Computed values

r2SCAN shifted to the HSE06 gap run on Rb5LaMo4O16 (P2/m) finished: real part of the refractive index for E ∥ b at 589 nm = 1.85, refractive index for 589 nm light polarised at an angle of 51° to the a-axis = 1.85, refractive index at 589 nm at 33° to the c axis = 1.89
r2SCAN+rVV10 run on ilmenite CdTiO3 (R-3) finished: a-axis lattice thermal conductivity at 300 K (r2SCAN, phonon BTE) = 7.16 W/m·K, κ_ph(300 K) parallel to b from the Peierls–Boltzmann equation at the r²SCAN level = 7.16 W/m·K, r2SCAN BTE lattice thermal conductivity along c at 300 K = 6.11 W/m·K, r2SCAN BTE mean free path Λ_50 at 50% thermal conductivity accumulation at 300 K = 62.5 nm, κ_L (avg., isotopically pure, 300 K, r2SCAN-BTE) = 6.88 W/m·K, r2SCAN BTE 4ph share of heat-carrying phonon scattering at T = 300 K = 6.7 %
r2SCAN meta-GGA run on Hf4CN3 (R-3m) finished: mass density = 13.48 g/cc, decomposition energy (negative if stable) = 23 meV/atom, energy of cohesion = 7.65 eV atom⁻¹, N(E_F) = 0.26 per eV per atom
DFT (PBEsol) run on Ag3AsSe4 (P-43m) finished: enthalpy of formation = 0.01 eV atom⁻¹
r2SCAN meta-GGA run on amorphous Ta0.54Y0.29Zr0.17Ox (remark: a learned potential made the glass) finished: zero-frequency dielectric constant = 20.240
r2SCAN meta-GGA run on Li2SnF6 (P4_2/mnm) finished: number of electrons in occupied 5s states per Sn atom = 0.5, Sn 5s-band center vs. VBM (occupied states) = -5.26 eV, number of electrons in occupied 5p states per Sn atom = 0.7, Sn 5p-band center vs. VBM (occupied states) = -2.97 eV, number of electrons in occupied 2p states per F atom = 5.7, F 2p-band center vs. VBM (occupied states) = -1.39 eV
rSCAN run on Sc3O (P6322), +1.5% biaxial strain in the (0001) plane, other dimensions held finished: N(E) within ~0.2 eV of E_F = 1.267 states/eV per atom
r2SCAN meta-GGA run on rutile HfO2, electron self-trapping finished: self-trapping energy = 0.15 eV, level depth from the CBM (E_CBM − E) = 1.00 eV, lattice distortion energy = 0.85 eV
r2SCAN+U run on Sr3ZnNiO6 (R-3c) finished: band-gap shift per unit pressure = 5.2 meV/GPa, theoretical band gap volume deformation potential = -0.67 eV, theoretical volume deformation potential of the minimum direct band gap = -1.02 eV, bulk modulus = 128 GPa
r2SCAN meta-GGA run on Sc2RhIr (Fm-3m) finished: NN Sc–Ir separation = 2.78 Å, NN Sc–Rh separation = 2.78 Å
a learned potential, harmonic, on a structure that the potential relaxed and DFT didn't run on Ca2Rh3In (R-3m) finished: lowest Γ-point optical phonon frequency from a machine-learned potential (negative if imaginary) = 83 cm⁻¹, MLIP highest zone-center phonon frequency without the non-analytical correction = 264 cm⁻¹, MLIP-predicted frequency of the softest cell-doubling mode (negative for an unstable mode) = 64 cm⁻¹, largest imaginary phonon frequency from a machine-learning potential (given as negative, 0 if none) = 0 cm⁻¹, maximum phonon frequency (machine-learning potential) = 264 cm⁻¹, MLIP-predicted mean phonon wavenumber = 143 cm⁻¹
r2SCAN+rVV10 run on K3U3GeS8 (R-3m) finished: V_zz(K) = -1.63 ×10²¹ V/m², asymmetry parameter of the electric field gradient at K = 0.51, magnitude of e²qQ/h at the K site = 2.38 MHz, highest K NQR frequency = 1.24 MHz, V_zz(Ge) = -1.92 ×10²¹ V/m², asymmetry parameter of the electric field gradient at Ge = 0.00
r2SCAN meta-GGA run on Ba3Fe2HfO9 (P-3m1) finished: Curie temperature T_C = 389 K, molecular-field ordering temperature = 699 K, paramagnetic Curie–Weiss temperature = 699 K, magnon band width = 193 meV
r2SCAN+rVV10 run on amorphous BH (atomic ratio B:H = 68:32, density 2.122 g/cm³) (remark: a learned potential made the glass) finished: E-modulus = 263.744 GPa, CN_avg = 6.324, average distance between bonded atoms = 1.758 Å, energy of formation = 0.128 eV atom⁻¹, calculated pressure = 19.032 GPa
r2SCAN meta-GGA run on La27Pt17Sn (P1), (001) surface finished: specific surface energy = 0.82 J/m2
PBEsol+DMFT run on MgV4S8 (F-43m) finished: long-time d-shell moment in the paramagnet (maximum over sites) = 1.033 μB, maximum short-time (τ = 0) d-shell moment = 1.998 μB
r2SCAN+rVV10 with HSE06 band edges run on Mg4SnSe6 (Cc), antisite Sn on the Mg sublattice (SnMg), site 4a at 0.13 0.1 0.79, in the growth that favours it most (remark: further charges may be stable) finished: ΔH_f (E_F = E_VBM + E_g/2) = 0.33 eV
r2SCAN meta-GGA run on HfTi2NiPd3As4 (Pm) finished: average partial charge on hafnium by Bader partitioning = 1.79 e, average partial charge on titanium by Bader partitioning = 1.45 e, average partial charge on nickel by Bader partitioning = -0.13 e, average partial charge on palladium by Bader partitioning = -0.44 e, average partial charge on arsenic by Bader partitioning = -0.81 e
MS2 run on YNiCuZn (R3m) finished: theoretical band-gap energy = 0.00 eV
r2SCAN meta-GGA run on La3Mg3IrPd2 (P-62m) finished: La 5d projected DOS at the Fermi level (states/eV per La atom) = 1.10, La 4f projected DOS at the Fermi level (states/eV per La atom) = 0.13, Ir 5d projected DOS at the Fermi level (states/eV per Ir atom) = 0.38, Pd 4d projected DOS at the Fermi level (states/eV per Pd atom) = 0.098
r2SCAN meta-GGA run on Ba2CaSeO6 (Fm-3m) finished: theoretical band-gap energy = 3.07 eV
r2SCAN+rVV10 shifted to the HSE06 gap run on Cd4Te2SeS (I-42m) finished: n_∞ = 2.57, optical permittivity ε_opt = 6.60, n at 589 nm = 2.76, long-wavelength refractive-index anisotropy = 0.010, birefringence (λ = 589 nm) = 0.059, threshold energy for direct absorption of 1 per micrometer = 1.43 eV
r2SCAN meta-GGA run on TiNbMnRh (P4mm) finished: plasma frequency = 3.20 eV, √⟨v_F²⟩ = 3.63 ×10⁵ m/s, ρ_0λ product = 19.0 ×10⁻¹⁶ Ω m², ω_p,min = 1.14 eV, Drude plasma energy (maximum over directions) = 3.84 eV, ρλ product along the best axis = 13.2 ×10⁻¹⁶ Ω m²
r2SCAN meta-GGA run on NH4AgBr3 (P-4m2) finished: magnitude of e²qQ/h at the H site = 0.210 MHz, highest H NQR frequency = 0.158 MHz